Simulation summary

Ba5CaSr3Mg3 (Cmm2) / PET-MAD-S 1.6 (machine-learned potential) / unit cell volume (Z = 2): 1190 Å³
Pt2In (P6_3/mmc) / r²SCAN / unit cell volume: 101.5 Å³ / number of formula units Z: 2
Cs2NaBi (P6_3/mmc) / r²SCAN+D4 / unit cell volume (Z = 2): 381.2 Å³
GaSn2Sb (I-42d) / r²SCAN+rVV10 / unit cell volume: 509.6 Å³ / number of atoms in the cell: 16
TiS2Br2 (C2/m) / HSE06+D3 / unit cell volume (Z = 4): 491.8 Å³
Ba3ZnO4 (R-3c) / r²SCAN / unit cell volume (hexagonal axes, 48 atoms): 894.7 Å³ / volume per atom: 18.64 Å³
GdNiPd3In (R3m) / r²SCAN / unit cell volume (hexagonal axes): 309.7 Å³ / number of atoms in the cell: 18
SnWO5 (Cc) / r²SCAN / unit cell volume: 337.1 Å³ / number of atoms in the cell: 28
ZnInAsTe (R3m) / HSE06 / unit cell volume (hexagonal axes, 12 atoms): 345.6 Å³
In7As6Sb (R3m) / PET-OMAD-S+D3(BJ) (machine-learned potential) / unit cell volume (hexagonal axes): 1184 Å³ / number of atoms in the cell: 42
Mo5B2Si (I4/mcm) / PET-MAD-S 1.6 (machine-learned potential) / unit cell volume (Z = 4): 403.9 Å³
Hf2Ta2CN3 (Cmmm) / r²SCAN+SOC / unit cell volume (Z = 2): 180.9 Å³
AlIn2GaAs2Sb2 (Pmm2) / LDA / unit cell volume: 221.9 Å³ / number of formula units Z: 1 / volume per atom: 27.74 Å³
TaMoO4 (P2/c) / r²SCAN+U / unit cell volume (12 atoms): 142.3 Å³
Ti4CoAu (P4/mmm) / PBEsol / unit cell volume: 90.84 Å³ / number of atoms in the cell: 6
LaPtCu4 (F-43m) / WC / unit cell volume (Z = 4): 359.3 Å³